DFT results

Q: What does r²SCAN give for AgAlTe2 (I-42d)?
A: The unit cell volume is 490.3 Å³ and the number of formula units Z is 4.

Q: What does r2SCAN+rVV10 give for orthorhombic Rb2S2 (Immm)?
A: The unit cell volume is 290.9 Å³ and the number of formula units Z is 2.

Q: What does MACE-MPA-0 (machine-learned potential) give for Pb2Cd2SeTe3 (Pmmm)?
A: The unit cell volume is 247.7 Å³ and the number of formula units Z is 1.

Q: What does LDA give for RbInI2 (C2/c) (remark: doubtful)?
A: The cell volume (16 atoms) is 666.5 Å³ and the volume per atom is 41.66 Å³.

Q: What does PBEsol give for Ag2Te (Cmce)?
A: The conventional cell volume is 272.1 Å³ and the number of formula units Z is 4.

Task: estimate the r2SCAN+rVV10 result for monoclinic ordered AgInTe1.5Se0.5 (C2).
Answer: cell volume 510.2 Å³, number of atoms in the cell 16 and volume per atom 31.89 Å³

Q: What does PBE give for orthorhombic EuGe (Pnma)?
A: The volume of the unit cell is 209.0 Å³ and the number of formula units Z is 4.

Task: estimate the r²SCAN result for triclinic Ag2SnGeSi2P6 (P1).
Answer: volume of the unit cell 252.0 Å³ and number of formula units Z 1

Q: What does TM give for cubic ScCu4Cd (F-43m)?
A: The unit cell volume is 335.9 Å³ and the number of atoms in the cell is 24.

Q: What does r²SCAN give for Na2IrN (P3112)?
A: The unit cell volume (Z = 12) is 846.2 Å³.

Task: estimate the r²SCAN result for tetragonal CaHf2Sn4 (I4/mmm).
Answer: volume of the conventional unit cell (Z = 2) 339.6 Å³

Q: What does PBEsol give for GeSiCSn (Pmm2)?
A: The unit cell volume (8 atoms) is 145.7 Å³.